Within LDA, SnHfCa<sub>2</sub>O<sub>6</sub> (No. 12) is found to have a unit cell volume (Z = 2) of 245.6 Å³.

Within r2SCAN+rVV10, Bi<sub>17</sub>As<sub>2</sub> (No. 146) is found to have a unit cell volume (hexagonal axes) of 3902 Å³ and a number of formula units Z of 6.

Within rVV10, BiSnAg (No. 107) is found to have a unit cell volume (6 atoms) of 159.1 Å³ and a volume per atom of 26.52 Å³.

chalcopyrite CdGeP<sub>2</sub> (No. 122) was studied in LAK, where its unit cell volume (16 atoms) equals 375.4 Å³.

PtCd4 (I4/m) was studied in r²SCAN, where its unit cell volume equals 189.4 Å³ and its number of formula units Z equals 2.

AlMgB<sub>4</sub> (No. 191) was studied in PET-OMat-S (machine-learned potential), where its unit cell volume (6 atoms) equals 53.76 Å³ and its volume per atom equals 8.960 Å³.

Sc<sub>3</sub>SeS<sub>2</sub> (No. 71) was studied in r²SCAN, where its unit cell volume (12 atoms) equals 222.8 Å³ and its volume per atom equals 18.57 Å³.

Within r2SCAN+rVV10, LiHfPtTl (F-43m) is found to have a unit cell volume (Z = 4) of 273.8 Å³.